Calculated properties

| Formula | Space group | Method | Resistivity at 300 K of a square wire 8 nm wide in r2SCAN, with any correction for spin-orbit coupling [μΩ cm] | Drude lifetime of the electrons at 300 K in r2SCAN, with any correction for spin-orbit coupling [fs] | Phonon-limited resistivity at 77 K by Ziman's formula in r2SCAN, with any correction for spin-orbit coupling [μΩ cm] | Plasma energy in r2SCAN [eV] | Rise of the phonon-limited resistivity with temperature at 300 K in r2SCAN, with any correction for spin-orbit coupling [% per K] | Ratio of the highest to the lowest resistivity by direction in r2SCAN, with any correction for spin-orbit coupling |
|---|---|---|---|---|---|---|---|---|
| trigonal C₃TiZr₂ | P3̄m1 | DFT-r2SCAN | 49.7 | 23.6 | 0.87 | 3.45 | 0.508 | 1.11 |